Computed values

DFT-r2SCAN gives Li3AlGeO5 (Pna21) an electronic band gap at the r2SCAN level without SOC of 4.90 eV.
DFT-r2SCAN predicts that Au2Pd5V (#55) has a V_zz(V) of -1.80 ×10²¹ V/m², an absolute value of eQV_zz/h at the vanadium nucleus of 2.27 MHz and a frequency of the uppermost V NQR line of 0.484 MHz.
r2SCAN+U shifted to the HSE06 gap predicts that Mn2CoSr4O9 (#1) has a principal refractive index at 589 nm approximately along b* of 2.11, a refractive index at 589 nm at 3° to the c axis of 2.11 and a refractive index along the a axis at 589 nm of 2.24.
DFT-r2SCAN predicts that PtCr2N (#59) has an atomic volume of 11.7 A^3/atom.
DFT-r2SCAN predicts that KMg6P7O24 (#11) has a d_NN(P–O) of 1.50 Å, a d_NN(Mg–O) of 2.00 Å and a d_NN(K–O) of 2.71 Å.
DFT-HSE06 predicts that YGG (Ga5Y3O12) has a computed E_g of 5.35 eV. In experiments on it, the band gap is 6.6 eV (garnet, 298 K).
DFT-PBEsol gives NaHClF (#31) a formation energy referenced to the Pnnm phases of NaHF2 and NaHCl2 of 10.06 meV atom⁻¹.
DFT-r2SCAN predicts that BaBiO5N (#8) has a theoretical density of 5.50 g/cc.
PET-OMat-S (machine-learned potential) predicts that In2Ga2Co3 (#166) (under biaxial strain of +0.75% in the (10-10) plane) has an atomic volume of 15.4 A^3/atom.
r2SCAN+rVV10 shifted to the HSE06 gap predicts that C12H14CaN8 (#14) has a photon energy at which the direct absorption coefficient reaches 1 μm⁻¹ of 5.41 eV, a computed absorption onset energy minus bandgap of 0.20 eV, a photon energy at which the direct absorption coefficient reaches 10 μm⁻¹ of 5.96 eV, a direct contribution to the absorption coefficient at 589 nm of 0.00 per μm and an ideal PCE at 0.5 μm absorber thickness (direct transitions only) of 0.0 %.
r2SCAN+U predicts that VCrSrO5 (#15) has a mean Bader atomic volume of strontium of 16.5 Å^3, a mean Bader atomic volume of chromium of 7.8 Å^3, a mean Bader atomic volume of vanadium of 7.4 Å^3 and a mean Bader atomic volume of oxygen of 14.2 Å^3.
DFT-r2SCAN predicts that Ir5NiNb2 (#38) has a small-sphere absorption in water over the 400–700 nm range of 6.3 μm²/μm³ and a small-sphere absorption in water over the 700–1350 nm range of 3.4 μm²/μm³.
DFT-r2SCAN predicts that InVO4 (Cmcm) has a ΔE_hull of 0.0 meV atom⁻¹, an atomisation energy per atom of 5.35 eV per atom and a theoretical density of 4.69 g/cc. In the lab, InVO4 (phase not stated) shows a density of 4.61 g/cm³ (crystalline phase).
r2SCAN+rVV10 gives IrAg2CsCl8 (#2) a mean Bader atomic volume of cesium of 37.3 Å^3, a mean Bader atomic volume of silver of 18.9 Å^3, a mean Bader atomic volume of iridium of 14.0 Å^3 and a mean Bader atomic volume of chlorine of 28.1 Å^3.
DFT-r2SCAN predicts that ZnMgSc (#189) has a d_NN(Mg–Zn) of 2.67 Å and a d_NN(Sc–Zn) of 2.92 Å.
DFT-r2SCAN predicts that In2CuGeO6 (#33) has a maximum magnetic moment on an individual atom of 0.64 Bohr magnetons, a μ_0M of 0.00 T and a min(E_non-FM) − E_FM of -13 meV per magnetic atom.
r2SCAN+U gives CrIn2PbF8 (#2) a total magnetic moment per atom of 0.33 μB/atom.
DFT-r2SCAN predicts that K3ClBr2 (#164) (remark: without LO-TO splitting) has an ω_max(Γ) of 168 cm⁻¹.
RPA@r2SCAN gives HgN4H8Cl2 (#12) a formation energy of -0.20 eV per atom.
r2SCAN with HSE06 band edges predicts that S-site F in GeSiS4 (#82) has a (+/0) level relative to the valence band maximum of 1.74 eV, a (+/0) level's depth below the conduction band minimum of 1.84 eV, a (0/-) level relative to the valence band maximum of 2.10 eV and a (0/-) level's depth below the conduction band minimum of 1.48 eV.
r2SCAN+rVV10 gives CrZnRb2S4 (#70) an average Bader charge of Rb of 0.84 e, an average Bader charge of Zn of 0.87 e, an average Bader charge of Cr of 1.36 e and an average Bader charge of S of -0.98 e.
r2SCAN+SOC predicts that holes in AgHg2GaS4 (I-42m) (remark: The undoped crystal's own electrons and holes change the coefficient by 10 μV/K or more up to 10¹⁸ per cm³ at 600 K and up to 10¹⁹ at 900 K, and the second set's often at heavier doping and lower temperature too. Those values, of which some even have their sign reversed, hang on the gap, and on giving electrons and holes the same relaxation time. r2SCAN usually makes a gap too narrow. HSE06 gives these bands a gap of 1.20 eV) has a thermopower S with 1e+18 carriers/cm³ at 900 K of -194 uV/K, a thermopower S with 1e+19 carriers/cm³ at 900 K of 255 uV/K, a thermopower S with 1e+20 carriers/cm³ at 900 K of 371 uV/K and a thermopower S with 1e+21 carriers/cm³ at 900 K of 190 uV/K.
LAK gives Fe2MgSr3O9 (#164) (under biaxial strain of -1.5% in the (0001) plane) a computed minimum direct band gap of 1.018 eV.
DFT-r2SCAN gives the (110) facet of zircon-type VLuO4 (terminated by 2 O over LuV) a computed forbidden gap width at the crystal surface of 2.93 eV.
DFT-r2SCAN gives AgMoO6As (#19) an average Bader charge of Ag of 0.82 e, an average Bader charge of Mo of 2.83 e, an average Bader charge of As of 2.86 e and an average Bader charge of O of -1.09 e.
DFT-r2SCAN gives AlIn2Au4Ba2 (#139) a d_NN(Au–Al) of 2.58 Å, a d_NN(Au–In) of 2.94 Å and a d_NN(Ba–Au) of 3.40 Å.
DFT-r2SCAN gives Fe7Ta6 (#166) a total magnetic moment per atom of 0.00 μB/atom.
DFT-r2SCAN predicts that Au2Cu3La (#191) has an average Bader charge of La of 1.63 e, an average Bader charge of Cu of -0.01 e and an average Bader charge of Au of -0.80 e.
r2SCAN+U predicts that ZnMg5O6 (#12) has a lattice thermal conductivity along the a axis at 300 K from the Boltzmann transport equation with r2SCAN+U of 18.86 W/(m·K), a b-axis κ_L at 300 K from the phonon BTE with r2SCAN+U of 17.76 W/(m·K), a phonon thermal conductivity in the c direction at 300 K from the BTE with r2SCAN+U force constants of 18.48 W/(m·K), a phonon thermal conductivity κ_ph in the direction where it is highest, from the Boltzmann equation with r2SCAN+U at 300 K of 19.31 W/(m·K), a MFP above which phonons contribute half of κ_L at 300 K from the Boltzmann transport equation with r²SCAN+U of 75.3 nm and an average lattice thermal conductivity of the isotopically pure crystal at 300 K (BTE, r2SCAN+U) of 18.89 W/(m·K).
DFT-r2SCAN predicts that B2Al2P3Sb (#160) has a minimum optical phonon frequency ω_min at the Γ point (imaginary modes negative) of 43.11 cm⁻¹.
r2SCAN+rVV10 gives KLiSnCl6 (P-31c) an electron DOS effective mass of 1.6 m₀, an effective density of states in the conduction band at 300 K of 5e+19 cm⁻³, a ΔE to next CB of 0.00 eV, a hole mass of 12 m₀, a density-of-states mass m_d* for holes of 23 m₀ and an effective density of states in the valence band at 300 K of 2.8e+21 cm⁻³.
r2SCAN+SOC gives Rb2HgHF6 (#12) a Hg orbital moment for magnetization along [0.42 −0.01 1] of 0.063 Bohr magnetons and a Hg orbital moment for magnetization along [0.02 1 0.04] of 0.064 Bohr magnetons.